We ran r2SCAN on CrNi₃Pd₄ in C2/m and found that its principal component of the electric field gradient at the chromium site is 0.27 ×10²¹ V/m², its asymmetry parameter of the electric field gradient at Cr is 0.90, its absolute value of the nuclear quadrupole coupling constant of chromium is 0.977 MHz and its highest-frequency Cr NQR line is 0.550 MHz.
When Eu₂SeBr₂ in P3̄m1 is calculated with r²SCAN+rVV10, the principal component of the electric field gradient at the bromine site is -1.22 ×10²¹ V/m², the asymmetry parameter of the electric field gradient at Br is 0.00, the absolute value of the nuclear quadrupole coupling constant of bromine is 9.09 MHz and the highest-frequency Br NQR line is 4.54 MHz.